Simulation summary

crystal & symmetry & method & remark & formation enthalpy [eV atom⁻¹] \\
\hline
Na$_{2}$CaSe$_{2}$ & P-3m1 & r2SCAN+D3(BJ) & doubtful: it includes the strain energy of another functional's geometry & -1.7 \\
PuLi$_{2}$GeSe$_{4}$ & P2/m & r2SCAN & - & -1.2 \\
Sn$_{2}$Ba$_{5}$As$_{6}$ & Pbam & r2SCAN+rVV10 & - & -1.1 \\
TaInF$_{3}$ & P1 & r2SCAN & - & -2.4 \\
W$_{3}$UK$_{2}$O$_{12}$ & R-3m & r2SCAN+U & - & -2.5 \\
ZrSeTe & I2$_{1}$2$_{1}$2$_{1}$ & HSE06 & - & -0.9 \\
ZrNp$_{3}$Tl$_{3}$S$_{8}$ & R-3m & r2SCAN+rVV10 & - & -1.5 \\
TlIrS2 & R-3m & r2SCAN & - & -0.4 \\
MgAu2AgAl2 & P-3m1 & PBEsol & - & -0.4 \\
RbIBrF & R3m & r2SCAN+rVV10 & - & -1.5 \\
Ti$_{2}$Hf$_{3}$Sb$_{3}$ & P6$_{3}$/mcm & r2SCAN & - & -0.6 \\
RuTiGa$_{14}$Bi$_{8}$O$_{36}$ & P2 & r2SCANh & - & -1.9 \\